We ran r2SCAN+rVV10 on Zr3Tl2B4 (No. 187) and found that its net magnetic moment is 0.00 μB per formula unit. We ran r2SCAN+rVV10 on LuHgF3 (No. 221) and found that its net magnetic moment is 0.00 μB per formula unit.